formula & symmetry & system & theory & result \\
\hline
Cs2AgSbF6 & Fm-3m & - & TASK & median energy of the optical transitions 12.52 eV \\
Ag2InGaGeO6 & C2 & - & LAK & median energy of the optical transitions 8.167 eV \\
ordered Zn0.25Cd0.75Se & Amm2 & - & DFT-PBEsol & median energy of the optical transitions 4.505 eV; energy of mixing from ZnSe and CdSe in the P42/mnm structure 11.55 meV/atom \\
KBiSn2O6 & R3 & on the lattice of KBiTi2O6 & DFT-PBEsol & median energy of the optical transitions 7.410 eV \\